Computed values

Task: estimate the r2SCAN result for B₅O₃N₃ (space group Ama2, no. 40).
Answer: net moment per formula unit 0.00 μB

Q: What does r2SCANh give for Ba₂ZnO₃ (space group C2/c, no. 15)?
A: The net moment per formula unit is 0.00 μB.

Task: estimate the r2SCAN+rVV10 result for GeSi₂As₃ (space group Cm, no. 8).
Answer: net moment per formula unit 0.00 μB

Task: estimate the r2SCAN+D3(BJ) result for CuS2C2O6F6 (space group P-1) (remark: other calculations of this phase find no net moment).
Answer: net moment per formula unit 1.00 μB

Task: estimate the r2SCAN+rVV10 result for GdZn₂ (space group Imma, no. 74).
Answer: net moment per formula unit 7.73 μB

Task: estimate the PBEsol result for PdPt₂Ni (space group Pmmm, no. 47) (remark: another spin order may be lower).
Answer: net moment per formula unit 1.64 μB

Q: What does r2SCAN give for CdVO₃ (space group Pnma, no. 62) (remark: the magnetic order is undecided)?
A: The net moment per formula unit is 1.0 μB.

Q: What does r2SCAN give for Y₃Si₄ (space group Cmcm, no. 63)?
A: The net moment per formula unit is 0.00 μB.

Q: What does PBE0 give for rubidium tetrachlorocuprate (Rb₂CuCl₄) (space group Cmce, no. 64)?
A: The net moment per formula unit is 1.00 μB.

Q: What does r2SCAN give for MnMo₂Al₃ (space group Cmmm, no. 65) (remark: not the ground state)?
A: The net moment per formula unit is 0.00 μB.

Q: What does r2SCAN+U+rVV10 give for RbMn₂PuBr₈ (space group P3̄, no. 147)?
A: The net moment per formula unit is 0.00 μB.

Task: estimate the PBE result for Lu3V2Si3 (space group Cmcm) (remark: another spin order may be lower).
Answer: net moment per formula unit 0.6 μB